Computed values

## chromium zirconium iodide (CrZr<sub>6</sub>I<sub>12</sub>) (R-3, #148)
HSE results
high-frequency dielectric constant: 6.09
optical index n: 2.47
birefringence Δn: 0.092
sub-bandgap reflectance: 0.179
α<sub>e</sub>: 97.0 Å³ per formula unit

## lead tin tungsten oxide (PbSnW<sub>2</sub>O<sub>8</sub>) (P2<sub>1</sub>, #4)
r²SCAN+rVV10 results
formation energy: -2.04 eV atom⁻¹